Calculated properties

formula; space group; system; functional; remark; result; experiment
NaBaP; P4/nmm, No. 129; -; PET-OMat-S (machine-learned potential); without LO-TO splitting; top optical phonon 198 cm⁻¹; -
NiZnGa; P4_2/mmc, No. 131; -; DFT-r2SCAN; -; bulk modulus 119 GPa; -
W8Hg; I4/mmm, No. 139; +3.6% uniaxial deformation along [001]; GFN1-xTB (tight binding); -; lowest optical phonon at the zone centre (negative if imaginary) 55.76 cm⁻¹; -
dicalcium germanide (Ca2Ge); Pnma, No. 62; H_i center; r2SCAN with HSE06 band edges; -; "transition level above valence band (+1/-1) 0.12 eV; transition level below conduction band (+1/-1) 0.62 eV"; -
B1 lead telluride; -; (1 0 0) facet, terminated by PbTe over PbTe, from the bulk band edges; DFT-HSE06; -; surface ionization energy 4.89 eV; PbTe (Fm-3m): surface ionisation energy = 4.9 eV (photoemission threshold)
In5AlN6; P3m1, No. 156; -; PET-MAD-S 1.6 (machine-learned potential); -; lowest optical phonon at the zone centre (negative if imaginary) 50.18 cm⁻¹; -
C22H8I2O2; P2_1/c, No. 14; -; r2SCAN+rVV10; -; "nearest neighbours (C–H) 1.08 Å; nearest neighbours (C–O) 1.23 Å; nearest neighbours (C–C) 1.37 Å; nearest neighbours (C–I) 2.10 Å"; -
WFe2; Fd-3m, No. 227; -; DFT-r2SCAN; -; "unscreened plasma energy of free electrons 4.05 eV; lowest plasmon 21.74 eV; sunlight absorbed by an opaque piece 40 %; daylight through a 10 nm film 13 %; mean interband ε2 from 800 to 2500 nm 45"; -
MgLu3O; Pm-3m; +3% biaxial strain in the (111) plane; DFT-r2SCAN; -; "density of states within about 0.2 eV of the Fermi level 0.532 states/eV per atom; energy relative to the unstrained cell 20.36 meV/atom; mean in-plane stress, positive in tension 5.010 GPa"; -
CsTlMn2Cl6; C2/c; -; r2SCAN+U+rVV10; -; "hole mass (at 16° from a) 3.4 m_e; hole mass (along b) 9.2 m_e; hole mass (at 16° from the normal to the ab plane) 11 m_e"; -
Ca2NiPt3As4; P-4m2, No. 115; -; DFT-r2SCAN; -; "reflectance (450 nm) 35 %; reflectance (550 nm) 45 %; reflectance (633 nm) 58 %; reflectance (650 nm) 58 %"; -
Sr3Mn2O6; R-3c; -; r2SCAN+U; -; computed least direct gap 2.35 eV; -